Task: estimate the DFT (r2SCAN) result for α-CdCrO4.
Answer: phonon contribution to the entropy (T = 50 K) 13.8 J/(mol K), phonon contribution to the entropy (T = 100 K) 42.0 J/(mol K), phonon contribution to the entropy (T = 200 K) 93.6 J/(mol K), phonon contribution to the entropy (T = 298 K) 133.8 J/(mol K), phonon contribution to the entropy (T = 600 K) 220.8 J/(mol K) and phonon contribution to the entropy (T = 1000 K) 292.2 J/(mol K)

Q: What does PBEsol+DMFT give for hexagonal CrMoN4V2 (P-6m2, #187)?
A: The Sommerfeld constant is 12.440 mJ/(mol K²).

Task: estimate the r2SCAN+rVV10 result for vacancy-ordered double perovskite Rb2TeCl6 (Fm-3m).
Answer: phonon contribution to the entropy (T = 50 K) 85.5 J/(mol K), phonon contribution to the entropy (T = 100 K) 185.4 J/(mol K), phonon contribution to the entropy (T = 200 K) 317.7 J/(mol K), phonon contribution to the entropy (T = 298 K) 402.3 J/(mol K), phonon contribution to the entropy (T = 600 K) 556.2 J/(mol K) and phonon contribution to the entropy (T = 1000 K) 670.5 J/(mol K)

Task: estimate the PBEsol+DMFT result for Ti4WCu3 (P4/mmm) (-4.5% biaxial strain in the (100) plane).
Answer: Sommerfeld constant 36.152 mJ/(mol K²)

Q: What does DFT (r2SCAN) give for rhombohedral BiO3Sr (R3, #146)?
A: The heat capacity Cv at 50 K is 26.5 J/(mol K), the heat capacity Cv at 100 K is 56.5 J/(mol K), the heat capacity Cv at 200 K is 91.5 J/(mol K), the heat capacity Cv at 298 K is 106.5 J/(mol K), the heat capacity Cv at 600 K is 119.5 J/(mol K) and the heat capacity Cv at 1000 K is 123.0 J/(mol K).

Task: estimate the PBEsol+DMFT result for cubic CuRhSnTi (F-43m, #216).
Answer: Sommerfeld constant 2.976 mJ/(mol K²)

Q: What does DFT (r2SCAN) give for tetragonal Ga4InLa2Pt3 (P-4m2, #115)?
A: The energy above the convex hull is 26 meV per atom, the cohesive energy is 4.83 eV atom⁻¹, the density of states at the Fermi energy is 0.49 per eV per atom, the unenhanced Sommerfeld coefficient γ is 11.6 mJ/(mol K²), the ρ is 10.27 g cm⁻³ and the E_form (SOC) is -0.956 eV atom⁻¹.

Q: What does DFT (r2SCAN) give for hexagonal Ba3CrS5 (P6_3/mcm, #193)?
A: The energy above the convex hull is 73 meV per atom, the cohesive energy is 4.57 eV atom⁻¹, the density of states at the Fermi energy is 0.07 per eV per atom, the unenhanced Sommerfeld coefficient γ is 1.44 mJ/(mol K²) and the ρ is 4.61 g cm⁻³.

Q: What does DFT (r2SCAN) give for monoclinic GePd2Pt8 (C2/m, #12)?
A: The energy above the convex hull is 58 meV per atom, the cohesive energy is 5.32 eV atom⁻¹, the density of states at the Fermi energy is 1.05 per eV per atom, the unenhanced Sommerfeld coefficient γ is 27.3 mJ/(mol K²), the ρ is 18.38 g cm⁻³ and the E_form (SOC) is -0.080 eV atom⁻¹.

Q: What does r2SCAN+rVV10 give for monoclinic AuCl4Tl (C2/c, #15)?
A: The phonon contribution to the entropy (T = 50 K) is 60.0 J/(mol K), the phonon contribution to the entropy (T = 100 K) is 120.6 J/(mol K), the phonon contribution to the entropy (T = 200 K) is 202.8 J/(mol K), the phonon contribution to the entropy (T = 298 K) is 257.4 J/(mol K), the phonon contribution to the entropy (T = 600 K) is 358.8 J/(mol K) and the phonon contribution to the entropy (T = 1000 K) is 434.4 J/(mol K).

Q: What does r2SCAN+rVV10 give for TaMo2Te4Se2 (R3m)?
A: The energy above the convex hull is 1 meV per atom, the cohesive energy is 4.49 eV atom⁻¹, the density of states at the Fermi energy is 0.24 per eV per atom, the unenhanced Sommerfeld coefficient γ is 5.13 mJ/(mol K²), the ρ is 7.85 g cm⁻³ and the E_form (SOC) is -0.510 eV atom⁻¹.

Q: What does DFT (r2SCAN) give for V2Pd9Sn (P4/mmm)?
A: The energy above the convex hull is 7 meV per atom, the cohesive energy is 4.47 eV atom⁻¹, the density of states at the Fermi energy is 0.39 per eV per atom, the unenhanced Sommerfeld coefficient γ is 11.2 mJ/(mol K²), the ρ is 10.82 g cm⁻³ and the E_form (SOC) is -0.343 eV atom⁻¹.